Simulation summary

compound, symmetry, functional, remark, result
Sr2ZnAs2, "Cmc21, no. 36", r2SCAN + spin-orbit coupling, "The undoped crystal's own electrons and holes change the coefficient by 10 μV/K or more up to 10¹⁸ per cm³ at 900 K, and the second set's often at heavier doping and lower temperature too. Those values hang on the gap, and on giving electrons and holes the same relaxation time. r2SCAN usually makes a gap too narrow. HSE06 gives these bands a gap of 1.12 eV", "undoped Seebeck coefficient (a, 600 K) -58 μV/K; undoped Seebeck coefficient (a, 900 K) -124 μV/K; undoped Seebeck coefficient (b, 600 K) -437 μV/K; undoped Seebeck coefficient (b, 900 K) -222 μV/K; undoped Seebeck coefficient (c, 600 K) -608 μV/K; undoped Seebeck coefficient (c, 900 K) -395 μV/K"
ordered CdTe0.2Se0.8, "P3m1, no. 156", HSE06 + spin-orbit coupling, -, undoped Seebeck coefficient (300 K) -506 μV/K; undoped Seebeck coefficient (600 K) -292 μV/K; undoped Seebeck coefficient (900 K) -216 μV/K
Zn2SnSiAs4, I-4, HSE06 + spin-orbit coupling, -, "undoped Seebeck coefficient (a, 900 K) -423 μV/K; undoped Seebeck coefficient (c, 900 K) -280 μV/K"
Sr2C3, "Fdd2, no. 43", HSE06 + spin-orbit coupling, -, undoped Seebeck coefficient (900 K) -45 μV/K
spinel MgRh2O4, Fd-3m, r2SCAN + spin-orbit coupling, "The undoped crystal's own electrons and holes change the coefficient by 10 μV/K or more up to 10¹⁸ per cm³ at 900 K, and the second set's often at heavier doping and lower temperature too. Those values hang on the gap, and on giving electrons and holes the same relaxation time. r2SCAN usually makes a gap too narrow. HSE06 gives these bands a gap of 3.12 eV; The holes are so heavy that they may hop rather than move in bands, which the calculation assumes", undoped Seebeck coefficient (900 K) -872 μV/K
TeSe4, "Cc, no. 9", HSE06 + spin-orbit coupling, -, undoped Seebeck coefficient (600 K) 284 μV/K; undoped Seebeck coefficient (900 K) 216 μV/K
SrYCuTeS2, "Cmcm, no. 63", r2SCAN + spin-orbit coupling, "The undoped crystal's own electrons and holes change the coefficient by 10 μV/K or more up to 10¹⁸ per cm³ at 900 K, and the second set's often at heavier doping and lower temperature too. Those values hang on the gap, and on giving electrons and holes the same relaxation time. r2SCAN usually makes a gap too narrow. HSE06 gives these bands a gap of 1.42 eV", undoped Seebeck coefficient (600 K) 114 μV/K; undoped Seebeck coefficient (900 K) 56 μV/K
ordered In0.75Ga0.25N, "Cm, no. 8", r2SCAN + spin-orbit coupling, "The undoped crystal's own electrons and holes change the coefficient by 10 μV/K or more up to 10¹⁹ per cm³ at 600 K and up to 10²⁰ at 900 K, and the second set's often at heavier doping and lower temperature too. Those values, of which some even have their sign reversed, hang on the gap, and on giving electrons and holes the same relaxation time. r2SCAN usually makes a gap too narrow. HSE06 gives these bands a gap of 1.02 eV", undoped Seebeck coefficient (300 K) -470 μV/K; undoped Seebeck coefficient (600 K) -232 μV/K; undoped Seebeck coefficient (900 K) -160 μV/K
Pd3PtS4, "P42/m, no. 84", r2SCAN + spin-orbit coupling, "The undoped crystal's own electrons and holes change the coefficient by 10 μV/K or more up to 10¹⁹ per cm³ at 300 K, up to 10²⁰ at 600 K and up to 10²⁰ at 900 K, and the second set's often at heavier doping and lower temperature too. Those values, of which some even have their sign reversed, hang on the gap, and on giving electrons and holes the same relaxation time. r2SCAN usually makes a gap too narrow. HSE06 gives these bands a gap of 0.76 eV", "undoped Seebeck coefficient (a, 300 K) -222 μV/K; undoped Seebeck coefficient (a, 600 K) -192 μV/K; undoped Seebeck coefficient (a, 900 K) -194 μV/K; undoped Seebeck coefficient (c, 300 K) 225 μV/K; undoped Seebeck coefficient (c, 600 K) 165 μV/K; undoped Seebeck coefficient (c, 900 K) 110 μV/K"
CrB-type strontium monogermanide, -, r2SCAN + spin-orbit coupling, "The undoped crystal's own electrons and holes change the coefficient by 10 μV/K or more up to 10²¹ per cm³ at 300 K, up to 10²¹ at 600 K and up to 10²¹ at 900 K, and the second set's often at heavier doping and lower temperature too. Those values, of which some even have their sign reversed, hang on the overlap, and on giving electrons and holes the same relaxation time. r2SCAN can close a real gap", undoped Seebeck coefficient (300 K) -3 μV/K; undoped Seebeck coefficient (600 K) -8 μV/K; undoped Seebeck coefficient (900 K) -16 μV/K
La3MoN5, I4/mcm, r2SCAN + spin-orbit coupling, "The undoped crystal's own electrons and holes change the coefficient by 10 μV/K or more up to 10¹⁹ per cm³ at 900 K, and the second set's often at heavier doping and lower temperature too. Those values hang on the gap, and on giving electrons and holes the same relaxation time. r2SCAN usually makes a gap too narrow. HSE06 gives these bands a gap of 1.48 eV", "undoped Seebeck coefficient (a, 600 K) 224 μV/K; undoped Seebeck coefficient (a, 900 K) 217 μV/K; undoped Seebeck coefficient (c, 600 K) -464 μV/K; undoped Seebeck coefficient (c, 900 K) -253 μV/K"
Sc2Te3 (scandium sesquitelluride), "Fddd, no. 70", HSE06 + spin-orbit coupling, -, "undoped Seebeck coefficient (c, 300 K) 64 μV/K; undoped Seebeck coefficient (c, 600 K) 21 μV/K; undoped Seebeck coefficient (c, 900 K) 11 μV/K"
W2NiB2, Immm, HSE06 + spin-orbit coupling, -, "undoped Seebeck coefficient (c, 300 K) -35 μV/K; undoped Seebeck coefficient (c, 600 K) -47 μV/K; undoped Seebeck coefficient (c, 900 K) -44 μV/K"
Li2CuAs, "P63/mmc, no. 194", r2SCAN + spin-orbit coupling, "The undoped crystal's own electrons and holes change the coefficient by 10 μV/K or more up to 10²¹ per cm³ at 300 K, up to 10²¹ at 600 K and up to 10²¹ at 900 K, and the second set's often at heavier doping and lower temperature too. Those values hang on the overlap, and on giving electrons and holes the same relaxation time. r2SCAN can close a real gap. HSE06 gives these bands no gap", undoped Seebeck coefficient (300 K) 23 μV/K; undoped Seebeck coefficient (600 K) 35 μV/K; undoped Seebeck coefficient (900 K) 39 μV/K
NdN, Fm-3m, HSE06, -, undoped Seebeck coefficient (300 K) -408 μV/K; undoped Seebeck coefficient (600 K) -187 μV/K; undoped Seebeck coefficient (900 K) -106 μV/K
BaAu2SnS4, "C2221, no. 20", r2SCAN + spin-orbit coupling, "The undoped crystal's own electrons and holes change the coefficient by 10 μV/K or more up to 10¹⁸ per cm³ at 900 K, and the second set's often at heavier doping and lower temperature too. Those values hang on the gap, and on giving electrons and holes the same relaxation time. r2SCAN usually makes a gap too narrow. HSE06 gives these bands a gap of 1.40 eV", "undoped Seebeck coefficient (a, 600 K) -461 μV/K; undoped Seebeck coefficient (a, 900 K) -284 μV/K; undoped Seebeck coefficient (b, 600 K) 33 μV/K; undoped Seebeck coefficient (b, 900 K) 67 μV/K; undoped Seebeck coefficient (c, 600 K) 80 μV/K; undoped Seebeck coefficient (c, 900 K) 80 μV/K"
TeSe2, "R-3m, no. 166", r2SCAN + spin-orbit coupling, "The undoped crystal's own electrons and holes change the coefficient by 10 μV/K or more up to 10¹⁹ per cm³ at 300 K, up to 10²⁰ at 600 K and up to 10²⁰ at 900 K, and the second set's often at heavier doping and lower temperature too. Those values, of which some even have their sign reversed, hang on the gap, and on giving electrons and holes the same relaxation time. r2SCAN usually makes a gap too narrow. HSE06 gives these bands a gap of 0.32 eV", "undoped Seebeck coefficient (a, 300 K) -147 μV/K; undoped Seebeck coefficient (a, 600 K) -82 μV/K; undoped Seebeck coefficient (a, 900 K) -59 μV/K; undoped Seebeck coefficient (c, 300 K) 66 μV/K; undoped Seebeck coefficient (c, 600 K) 123 μV/K; undoped Seebeck coefficient (c, 900 K) 155 μV/K"
TiGeTe6, "C2/m, no. 12", HSE06 + spin-orbit coupling, -, "undoped Seebeck coefficient (best conducting, 300 K) 120 μV/K; undoped Seebeck coefficient (best conducting, 600 K) 78 μV/K; undoped Seebeck coefficient (best conducting, 900 K) 57 μV/K; undoped Seebeck coefficient (second, 300 K) -276 μV/K; undoped Seebeck coefficient (second, 600 K) -86 μV/K; undoped Seebeck coefficient (second, 900 K) -27 μV/K"
Cu2HgGeTeSe3, "Cm, no. 8", r2SCAN + spin-orbit coupling, "The undoped crystal's own electrons and holes change the coefficient by 10 μV/K or more up to 10¹⁹ per cm³ at 300 K, up to 10²⁰ at 600 K and up to 10²⁰ at 900 K, and the second set's often at heavier doping and lower temperature too. Those values, of which some even have their sign reversed, hang on the overlap, and on giving electrons and holes the same relaxation time. r2SCAN can close a real gap. HSE06 gives these bands a gap of 0.38 eV", "undoped Seebeck coefficient (third, 300 K) -19 μV/K; undoped Seebeck coefficient (third, 600 K) -26 μV/K; undoped Seebeck coefficient (third, 900 K) -30 μV/K"
InSbS4, "P2/m, no. 10", HSE06 + spin-orbit coupling, -, "undoped Seebeck coefficient (best conducting, 600 K) 345 μV/K; undoped Seebeck coefficient (best conducting, 900 K) 72 μV/K; undoped Seebeck coefficient (second, 600 K) -899 μV/K; undoped Seebeck coefficient (second, 900 K) -611 μV/K; undoped Seebeck coefficient (third, 600 K) -345 μV/K; undoped Seebeck coefficient (third, 900 K) -241 μV/K"
Mg6Bi2AsN, Fm-3m, HSE06 + spin-orbit coupling, -, undoped Seebeck coefficient (300 K) -416 μV/K; undoped Seebeck coefficient (600 K) -192 μV/K; undoped Seebeck coefficient (900 K) -152 μV/K
CdIn4Sb4Se, "R3m, no. 160", HSE06 + spin-orbit coupling, -, "undoped Seebeck coefficient (a, 300 K) -69 μV/K; undoped Seebeck coefficient (a, 600 K) -51 μV/K; undoped Seebeck coefficient (a, 900 K) -52 μV/K"
KLi2As, "Pmmn, no. 59", r2SCAN + spin-orbit coupling, -, "undoped Seebeck coefficient (a, 600 K) 353 μV/K; undoped Seebeck coefficient (a, 900 K) 253 μV/K; undoped Seebeck coefficient (b, 600 K) -663 μV/K; undoped Seebeck coefficient (b, 900 K) -473 μV/K; undoped Seebeck coefficient (c, 600 K) -1094 μV/K; undoped Seebeck coefficient (c, 900 K) -772 μV/K"
Si3As4, "P-43m, no. 215", r2SCAN + spin-orbit coupling, "The undoped crystal's own electrons and holes change the coefficient by 10 μV/K or more up to 10¹⁸ per cm³ at 600 K and up to 10¹⁹ at 900 K, and the second set's often at heavier doping and lower temperature too. Those values hang on the gap, and on giving electrons and holes the same relaxation time. r2SCAN usually makes a gap too narrow. HSE06 gives these bands a gap of 0.92 eV", undoped Seebeck coefficient (600 K) -6 μV/K; undoped Seebeck coefficient (900 K) 1 μV/K
defect chalcopyrite cadmium gallium telluride, -, r2SCAN + spin-orbit coupling, -, undoped Seebeck coefficient (900 K) -225 μV/K
Sr3In2P4, "Pnnm, no. 58", HSE06 + spin-orbit coupling, -, "undoped Seebeck coefficient (a, 900 K) -110 μV/K; undoped Seebeck coefficient (c, 900 K) -476 μV/K"
YAg3S3, R-3, r2SCAN + spin-orbit coupling, -, undoped Seebeck coefficient (900 K) -281 μV/K
La5AgSe8, "I-4, no. 82", r2SCAN + spin-orbit coupling, -, undoped Seebeck coefficient (900 K) -243 μV/K
Ba3Te2Se, "P-3m1, no. 164", r2SCAN + spin-orbit coupling, -, "undoped Seebeck coefficient (a, 900 K) -423 μV/K; undoped Seebeck coefficient (c, 900 K) -661 μV/K"
NbOI3 (niobium(V) oxytriiodide), "C2, no. 5", HSE06 + spin-orbit coupling, -, undoped Seebeck coefficient (900 K) 633 μV/K
AgSnAsTe3, P21/m, HSE06 + spin-orbit coupling, -, "undoped Seebeck coefficient (best conducting, 300 K) 404 μV/K; undoped Seebeck coefficient (best conducting, 600 K) 158 μV/K; undoped Seebeck coefficient (best conducting, 900 K) 58 μV/K; undoped Seebeck coefficient (second, 300 K) -570 μV/K; undoped Seebeck coefficient (second, 600 K) -359 μV/K; undoped Seebeck coefficient (second, 900 K) -273 μV/K"
BeSnAsP, "Cc, no. 9", HSE06 + spin-orbit coupling, -, "undoped Seebeck coefficient (best conducting, 900 K) 97 μV/K; undoped Seebeck coefficient (second, 900 K) -235 μV/K; undoped Seebeck coefficient (third, 900 K) 317 μV/K"